Computed values

Formula  Space group  Case  Theory  Result
SmPd₂Ga₂  I4/mmm, no. 139  -  r2SCAN meta-GGA  superconducting transition temperature for μ* = 0.10 without 4f moments 2.0 K; superconducting transition temperature for μ* = 0.16 without 4f moments 0.82 K
β-CdUO₄  -  at 600 K  r2SCAN meta-GGA  κL 4.5 W/mK; lattice thermal conductivity κ_pure of isotopically pure material 4.5 W/mK; lattice thermal conductivity κL for 100 nm grains 3.7 W/mK; thermal diffusivity α (lattice only) 1.6 mm²/s; CV 2.75 MJ/(m³ K); Cv-weighted anharmonic phonon linewidth as % of frequency 6.2